Computed values

crystal & symmetry & case & theory & remark & result & measured \\
\hline
TiRhPd2 & P4/mmm & - & r²SCAN & - & average Bader volume per Ti atom 9.4 Å³; average Bader volume per Rh atom 16.5 Å³; average Bader volume per Pd atom 16.0 Å³ & - \\
Rh3As2 & P2_1/m & - & r²SCAN & - & reflectance (λ = 450 nm) 52 %; reflectance (λ = 550 nm) 52 %; reflectance (λ = 633 nm) 53 %; reflectance (λ = 650 nm) 52 % & - \\
Cd2AgInS4 & Cm & - & PBEsol & - & formation energy per atom -0.5 eV per atom & - \\
Ag3In2Sn2 & C2/m & - & r²SCAN & - & elastic tensor component C11 90.4 GPa; elastic tensor component C12 56.3 GPa; elastic tensor component C13 51.9 GPa; elastic tensor component C22 74.0 GPa; elastic tensor component C23 54.5 GPa; elastic tensor component C33 65.5 GPa & - \\
GeC & P4_2/mnm & - & DD-RSH-CAM & - & calculated energy gap 3.2 eV & - \\
HfTiO4 & I4_1md & - & r²SCAN & - & ordinary refractive index 2.306; n (E ∥ c) 2.463 & HfTiO4 (orthorhombic, Pbcn): refractive index 2.2 (film, at 550 nm, annealed, XPS Hf:Ti 0.38:0.62), refractive index 2.08 (film, at 550 nm, as deposited, XPS Hf:Ti 0.48:0.52) \\
Nb2SiTe2 & I4/mmm & - & vdW-DF-cx & - & formation energy per atom -0.3 eV per atom & - \\
NaLi5Sn4 & R3m & - & r²SCAN with spin–orbit coupling & The undoped crystal's own electrons and holes change the coefficient by 10 μV/K or more up to 10²¹ per cm³ at 300 K, up to 10²¹ at 600 K and up to 10²¹ at 900 K, and the second set's often at heavier doping and lower temperature too. Those values, of which some even have their sign reversed, hang on the overlap, and on giving electrons and holes the same relaxation time. r2SCAN can close a real gap. HSE06 gives these bands no gap & intrinsic charge-carrier density (ni, 300 K) 1.2e+21 cm^-3; intrinsic charge-carrier density (ni, 600 K) 1.3e+21 cm^-3; intrinsic charge-carrier density (ni, 900 K) 1.3e+21 cm^-3 & - \\
LaIr3Si7 (0001) surface & R-3c & top layer La, then 3 Si, from the bulk band edges & r²SCAN & - & CBM depth below vacuum 2.8 eV & - \\
Li4Al3Ge3O12I & P-43n & - & r²SCAN & - & bulk modulus B 57 GPa & - \\
Pu2Rh2In & P4/mbm & (100) surface, 3.7 Å film & optB86b-vdW+SOC & - & WF 3.4 eV & - \\
CsAg(NO3)2 & C2/m & - & r²SCAN shifted to the HSE06 gap & - & RI at 589 nm (along b) 1.63; index of refraction at 589 nm for light polarized perpendicular to the ab-plane 1.65; n (E ∥ a, λ = 589 nm) 1.78 & - \\